First-principles data

| compound | space group | functional | reflectance (450 nm) [%] | reflectance (550 nm) [%] | reflectance (633 nm) [%] | reflectance (650 nm) [%] |
|---|---|---|---|---|---|---|
| AuCoY$_2$ | P4/mmm, tetragonal | r²SCAN | 41 | 45 | 45 | 45 |
| AlVTi$_2$C | P4/mmm, tetragonal | r²SCAN | 54 | 54 | 50 | 51 |
| Ga$_6$Ir$_7$Zr$_4$ | Im$\bar{3}$m, cubic | r²SCAN | 60 | 54 | 55 | 55 |
| Pt$_2$CoSc | P4/mmm, tetragonal | r²SCAN | 60 | 56 | 53 | 53 |
| V2RhC | R3m | r²SCAN | 61 | 62 | 67 | 67 |
| Ga$_2$Ir$_2$Y | P4/nmm, tetragonal | r²SCAN | 55 | 55 | 56 | 57 |
| PtIrMoTa | Pmmm, orthorhombic | r²SCAN | 58 | 58 | 57 | 57 |
| ZnPt$_3$Pd | P2$_1$/m, monoclinic | r²SCAN | 58 | 63 | 67 | 68 |
| MgLa$_2$Si$_2$ | P4/mbm, tetragonal | r²SCAN | 51 | 51 | 52 | 51 |
| AlPdLaGe$_2$ | I$\bar{4}$m2, tetragonal | r²SCAN | 52 | 51 | 48 | 49 |
| ScHfMn4 | F-43m | r²SCAN | 50 | 52 | 57 | 58 |
| Al$_2$Pd$_2$Ca | P4/nmm, tetragonal | r²SCAN | 63 | 70 | 76 | 77 |